Calculated properties

formula, functional, remark, thermoelectric power at 300 K [μV/K]
amorphous W50N39Si11, DFT (r2SCAN), a learned potential made the glass; not converged, 0.8